Computed values

Q: What does r2SCAN give for fergusonite SmNbO<sub>4</sub>?
A: The CBM effective mass is 1.60 m0.

Task: estimate the r2SCAN result for CsGaH<sub>3</sub> (space group P-1, #2).
Answer: CBM effective mass 0.49 m0

Task: estimate the r2SCAN+rVV10 result for CsNdS<sub>2</sub> (space group R-3m, #166).
Answer: CBM effective mass 0.51 m0

Q: What does r2SCAN+rVV10 give for C<sub>7</sub>H<sub>17</sub>NO<sub>2</sub>Si (space group P2<sub>1</sub>, #4)?
A: The CBM effective mass is 4.50 m0.

Task: estimate the r2SCAN result for CuScSe<sub>2</sub> (space group C2/m, #12).
Answer: CBM effective mass 1.00 m0

Q: What does PBEsol+D3 give for CaMgLa2O5 (space group Immm)?
A: The CBM effective mass is 1.25 m0.

Task: estimate the r2SCAN+rVV10 result for Si(NH<sub>2</sub>)<sub>2</sub>F<sub>2</sub> (space group C2/m, #12).
Answer: CBM effective mass 0.50 m0

Task: estimate the TASK result for Ge6Se2Te3S (space group C2) (remark: doubtful).
Answer: CBM effective mass 0.21 m0

Task: estimate the LDA result for In<sub>2</sub>GaP<sub>3</sub> (space group Cmc2<sub>1</sub>, #36).
Answer: CBM effective mass 0.05 m0

Q: What does PBEsol give for V<sub>2</sub>SnO<sub>6</sub> (space group C2/c, #15) (remark: doubtful)?
A: The CBM effective mass is 1.74 m0.

Task: estimate the r2SCAN result for TiFeCoAl (space group F-43m).
Answer: CBM effective mass 0.86 m0

Task: estimate the r2SCAN+rVV10 result for Rb<sub>3</sub>La<sub>2</sub>CeTe<sub>6</sub> (space group C2/m, #12).
Answer: CBM effective mass 20.00 m0